First-principles data

monoclinic Ca₂Sn₂As₃ (C2/m) by r2SCAN+rVV10 -> occupied As 4p band centre relative to EF -2.62 eV
LaIrPtAl2 (P4/nmm) by r²SCAN -> D(EF) with spin-orbit interaction 0.54 per eV per atom, SOC-corrected cohesive energy 5.62 eV per atom